First-principles data

Task: estimate the r2SCAN+U result for MoMnSr2O6 [I4/m, No. 87].
Answer: C_v(50 K) 36 J/(mol K), C_v(100 K) 95 J/(mol K), C_v(200 K) 168 J/(mol K), C_v(298 K) 202 J/(mol K), C_v(600 K) 235 J/(mol K) and C_v(1000 K) 244 J/(mol K)

Task: estimate the r2SCAN result for Ca2Ni7InP3 [I-4m2].
Answer: convex hull distance ΔE_hull 10 meV atom⁻¹, E_coh 4.45 eV atom⁻¹, N(E_F) 0.53 per eV per atom, band-structure Sommerfeld coefficient γ_band 16.4 mJ/(mol K²) and mass per unit volume 6.28 g cm⁻³

Q: What does PBEsol+DMFT give for TiW2C2 [Immm]?
A: The linear specific heat coefficient γ is 5.210 mJ/(mol K²).

Q: What does r2SCAN give for IrRuNb14 [Cmmm, No. 65]?
A: The convex hull distance ΔE_hull is 22 meV atom⁻¹, the E_coh is 6.64 eV atom⁻¹, the N(E_F) is 0.84 per eV per atom, the band-structure Sommerfeld coefficient γ_band is 31.8 mJ/(mol K²), the mass per unit volume is 9.52 g cm⁻³ and the ΔH_f (incl. SOC) is -0.176 eV atom⁻¹.

Q: What does r2SCAN give for GaNiLa2 [P21/m, No. 11]?
A: The convex hull distance ΔE_hull is 14 meV atom⁻¹, the E_coh is 4.31 eV atom⁻¹, the N(E_F) is 0.85 per eV per atom, the band-structure Sommerfeld coefficient γ_band is 7.96 mJ/(mol K²) and the mass per unit volume is 6.74 g cm⁻³.

Task: estimate the PBEsol+DMFT result for Al4Ru [P-6m2, No. 187] (on the lattice of AgAl4).
Answer: linear specific heat coefficient γ 5.990 mJ/(mol K²)

Q: What does r2SCAN give for FeSbSe [Pmn21, No. 31]?
A: The convex hull distance ΔE_hull is 128 meV atom⁻¹, the E_coh is 3.39 eV atom⁻¹, the N(E_F) is 0.05 per eV per atom, the band-structure Sommerfeld coefficient γ_band is 0.36 mJ/(mol K²), the mass per unit volume is 7.53 g cm⁻³ and the ΔH_f (incl. SOC) is -0.144 eV atom⁻¹.
Experimentally, FeSbSe (arsenopyrite type, P21/c) has a density of 7.65 g/cm³ (298 K, X-ray density).

Q: What does r2SCAN give for Y8NiAl3 [P63mc]?
A: The convex hull distance ΔE_hull is 0.0 meV atom⁻¹, the E_coh is 4.37 eV atom⁻¹, the N(E_F) is 0.63 per eV per atom, the band-structure Sommerfeld coefficient γ_band is 17.8 mJ/(mol K²) and the mass per unit volume is 4.51 g cm⁻³.

Task: estimate the r2SCAN result for PtIn2 with Au on 1 of 7 Pt sites and Al on 1 of 14 In sites.
Answer: ΔV/V on formation from the elements -2.08 %, formation enthalpy -0.581 eV/atom and energy above the convex hull of competing phases 0.012 eV/atom

Task: estimate the a learned potential, harmonic, on a structure that the potential relaxed and DFT didn't result for ZnF2 [Pa-3, No. 205].
Answer: upper-to-lower edge frequency ratio of the lowest phonon band gap (machine-learning potential, 1 if no gap) 1.07, zero-point energy from a machine-learned potential 50.3 meV atom⁻¹ and vibrational entropy at 298 K from a machine-learning potential 69.3 J/(mol K)
Experiment gives ZnF2 (P42/mnm) a standard entropy of 73.68 J/(mol K) (298 K).

Q: What does r2SCAN+rVV10 give for In2MnCuSe4 [I-42m, No. 121]?
A: The convex hull distance ΔE_hull is 120 meV atom⁻¹, the E_coh is 3.51 eV atom⁻¹, the N(E_F) is 0.43 per eV per atom, the band-structure Sommerfeld coefficient γ_band is 8.08 mJ/(mol K²) and the mass per unit volume is 5.27 g cm⁻³.

Task: estimate the PET-OMAD-S (machine-learned potential) result for layered hexagonal MoMgN2 (at 12 GPa).
Answer: lowest q = 0 optical phonon frequency ν_opt (minus sign if imaginary) 134.8 cm⁻¹, mean linear thermal expansivity at 300 K 4.077 10⁻⁶/K, linear thermal expansion coefficient perpendicular to the c axis at 300 K 3.736 10⁻⁶/K, c-axis coefficient of thermal expansion (CTE) at 300 K 4.759 10⁻⁶/K, thermodynamic Grüneisen parameter γ_th at 300 K 1.291 and C_p at 300 K 64.40 J/(mol K)

Task: estimate the r2SCAN+rVV10 result for Mo3InTe3 [P63/m, No. 176].
Answer: 50 K vibrational entropy 51.1 J/(mol K), 100 K vibrational entropy 118.3 J/(mol K), 200 K vibrational entropy 217.0 J/(mol K), 298 K vibrational entropy 282.1 J/(mol K), 600 K vibrational entropy 400.4 J/(mol K) and 1000 K vibrational entropy 489.3 J/(mol K)

Task: estimate the r2SCAN result for MnMgGe [P4/nmm, No. 129].
Answer: 50 K vibrational entropy 6.3 J/(mol K), 100 K vibrational entropy 27.0 J/(mol K), 200 K vibrational entropy 65.4 J/(mol K), 298 K vibrational entropy 92.4 J/(mol K), 600 K vibrational entropy 143.1 J/(mol K) and 1000 K vibrational entropy 180.9 J/(mol K)

Q: What does r2SCAN give for SnRhLa [C2/m, No. 12]?
A: The convex hull distance ΔE_hull is 0.0 meV atom⁻¹, the E_coh is 5.15 eV atom⁻¹, the N(E_F) is 0.33 per eV per atom, the band-structure Sommerfeld coefficient γ_band is 2.37 mJ/(mol K²), the mass per unit volume is 8.16 g cm⁻³ and the ΔH_f (incl. SOC) is -0.935 eV atom⁻¹.
In the lab, SnRhLa (ZrNiAl type, P-62m) shows a Sommerfeld coefficient of 8.79 mJ/(mol K²) (single crystal, fit over 2-15 K, specific heat).

Task: estimate the r2SCAN result for SmRbP4O12 [C2/c, No. 15].
Answer: 50 K vibrational entropy 32 J/(mol K), 100 K vibrational entropy 97 J/(mol K), 200 K vibrational entropy 221 J/(mol K), 298 K vibrational entropy 324 J/(mol K), 600 K vibrational entropy 562 J/(mol K) and 1000 K vibrational entropy 769 J/(mol K)

Task: estimate the PBEsol+DMFT result for BaPdAs2 [Cmcm].
Answer: linear specific heat coefficient γ 2.352 mJ/(mol K²)

Q: What does PBEsol+DMFT give for Al3Ni2CoRu2 [R3m, No. 160]?
A: The linear specific heat coefficient γ is 89.12 mJ/(mol K²).

Task: estimate the PBEsol+DMFT result for Al4Re3MnY2C2 [Fmmm, No. 69].
Answer: linear specific heat coefficient γ 38.92 mJ/(mol K²)

Task: estimate the PBEsol+DMFT result for SiCoGe [Pnma].
Answer: linear specific heat coefficient γ 5.118 mJ/(mol K²)

Q: What does r2SCAN+U+rVV10 give for NiRb2Br4Cl2 [I4/mmm, No. 139]?
A: The convex hull distance ΔE_hull is 132 meV atom⁻¹, the N(E_F) is 0.31 per eV per atom, the band-structure Sommerfeld coefficient γ_band is 6.66 mJ/(mol K²) and the mass per unit volume is 4.14 g cm⁻³.

Q: What does PBEsol give for TlLuSe2 [R-3m, No. 166]?
A: The entropy S at T = 298.15 K is 186.92 J/(mol K).

Q: What does r2SCAN give for RhLaSi2 [Cmcm, No. 63]?
A: The convex hull distance ΔE_hull is 5 meV atom⁻¹, the E_coh is 5.67 eV atom⁻¹, the N(E_F) is 0.48 per eV per atom, the band-structure Sommerfeld coefficient γ_band is 4.52 mJ/(mol K²) and the mass per unit volume is 6.40 g cm⁻³.

Task: estimate the PBEsol+DMFT result for NbPS [Immm, No. 71].
Answer: linear specific heat coefficient γ 3.816 mJ/(mol K²)